Computed values

ThAgPO in P4/nmm, No. 129; r²SCAN; volume 17 Å³/atom